HfP2O7 (Pa-3) was studied in r²SCAN, where its atomic volume equals 15.0 Å3/atom.
orthorhombic Y2Sc3Si4 (Pnma) was studied in r²SCAN, where its atomic volume equals 20.4 Å3/atom.
Within r²SCAN, CaYPd4Al2 (P-6m2) is found to have an atomic volume of 19.1 Å3/atom.
cubic YTiBr6 (Fm-3m) was studied in SevenNet-l3i5 (machine-learned potential), where its atomic volume equals 39.2 Å3/atom.